Computed values

| compound | space group | case | method | result |
|---|---|---|---|---|
| Mg2FeO4 | No. 141 | neutral Fe monovacancy (V_Fe), supercell size: 28 atoms | PBEsol+DMFT | largest screened d-shell local moment in the paramagnetic phase 4.495 μ_B; max. instantaneous d moment 4.536 μ_B |
| KNbO3 | No. 148 | - | PBEsol+DMFT | largest screened d-shell local moment in the paramagnetic phase 0.033 μ_B; max. instantaneous d moment 1.360 μ_B |
| Mn3ZnC | No. 221 | - | PBEsol+DMFT | largest screened d-shell local moment in the paramagnetic phase 2.675 μ_B; max. instantaneous d moment 3.074 μ_B |
| CrAs2Se6 | No. 146 | +1.6% isotropic strain within the (0001) plane | PBEsol+DMFT | largest screened d-shell local moment in the paramagnetic phase 2.800 μ_B; max. instantaneous d moment 3.133 μ_B |
| CuBrCl | P21/m | - | PBEsol+DMFT | largest screened d-shell local moment in the paramagnetic phase 0.028 μ_B; max. instantaneous d moment 0.357 μ_B; quasiparticle mass enhancement factor m*/mb 1.009 |
| Fe2Co2Sn | No. 166 | - | PBEsol+DMFT | largest screened d-shell local moment in the paramagnetic phase 2.253 μ_B; max. instantaneous d moment 2.555 μ_B |
| HfNb3O8 | R-3m | -2% biaxial strain in the (0001) plane | PBEsol+DMFT | largest screened d-shell local moment in the paramagnetic phase 0.912 μ_B; max. instantaneous d moment 1.482 μ_B |
| HfMnCoRh | No. 216 | - | PBEsol+DMFT | largest screened d-shell local moment in the paramagnetic phase 3.835 μ_B; max. instantaneous d moment 3.948 μ_B |
| Zr2MnVPt4 | Cmmm | - | PBEsol+DMFT | largest screened d-shell local moment in the paramagnetic phase 3.617 μ_B; max. instantaneous d moment 3.750 μ_B |
| Pt4NiHg | No. 123 | using the Pt4NiZn cell parameters | PBEsol+DMFT | largest screened d-shell local moment in the paramagnetic phase 0.320 μ_B; max. instantaneous d moment 1.053 μ_B; quasiparticle mass enhancement factor m*/mb 1.283 |
| CrPt7 | No. 225 | Fe dopant on a Pt site (Fe_Pt) (next to 12 Pt), Fe doping level: 3.57% | PBEsol+DMFT | largest screened d-shell local moment in the paramagnetic phase 3.837 μ_B; max. instantaneous d moment 4.011 μ_B |
| Cr4Al3 | No. 139 | +1.6% isotropic strain within the (001) plane | PBEsol+DMFT | largest screened d-shell local moment in the paramagnetic phase 0.717 μ_B; max. instantaneous d moment 2.199 μ_B; quasiparticle mass enhancement factor m*/mb 1.651 |